| Formula | Symmetry | Functional | Result |
|---|---|---|---|
| U3O6S2 | Amm2 | r2SCAN+U | E_hull 206 meV atom⁻¹; D_calc 7.52 g/cc |
| Ni8Au | I4/mmm | DFT-r2SCAN | orbital-resolved DOS at EF for Ni 3d (eV⁻¹ per Ni atom) 1.30; orbital-resolved DOS at EF for Au 5d (eV⁻¹ per Au atom) 0.22 |
| CsGaBi2Sb2 | Pnma | DFT-HSE06 | calculated electronic band gap 0.57 eV |
| BaSrSn4 | P2/m | DFT-r2SCAN | CIELAB lightness L* 76; redness (a*) -1; CIELAB b* -2; CIE 1976 a,b chroma 2 |